Simulation summary

PBEsol gives cubic Hf$_{4}$Ir$_{4}$Co$_{4}$Zn$_{3}$In in P-43m a unit cell volume (16 atoms) of 234.0 Å³.
r²SCAN predicts that orthorhombic KTaO$_{3}$ in Cmcm has a unit cell volume (20 atoms) of 400.7 Å³.
PBE gives tetragonal TiNbC$_{2}$ in P4/mmm a unit cell volume (4 atoms) of 42.89 Å³.
r²SCAN+rVV10 predicts that triclinic C$_{24}$H$_{12}$N$_{2}$S$_{2}$ in P-1 has a unit cell volume of 873.6 Å³ and a number of atoms in the cell of 80.
r²SCAN predicts that tetragonal HfZr$_{2}$TiS$_{8}$ in I-42m has a unit cell volume of 491.3 Å³ and a number of formula units Z of 2.
optB88-vdW predicts that K2HfHF5 in Amm2 has a unit cell volume (18 atoms) of 239.6 Å³.
PET-OMat-S (machine-learned potential) predicts that Pt2Ni3 in C2/m has a unit cell volume (10 atoms) of 129.0 Å³ and a volume per atom of 12.90 Å³.
r²SCAN predicts that chalcopyrite BeSiN2 in I-42d has a unit cell volume of 133.1 Å³ and a number of formula units Z of 4.
PET-OMat-S (machine-learned potential) gives Mg3ZnIn2P2N8 in P1 a unit cell volume (16 atoms) of 194.1 Å³ and a volume per atom of 12.13 Å³.
r²SCAN+rVV10 gives La4AsP2N in Cmcm a unit cell volume (32 atoms) of 870.7 Å³ and a volume per atom of 27.21 Å³.
r²SCAN predicts that tetragonal RhInSn in I4/mmm has a unit cell volume (12 atoms) of 253.0 Å³.
HSE06 gives cubic Cs$_{2}$PtF$_{6}$ in Fm-3m a unit cell volume (36 atoms) of 780.5 Å³.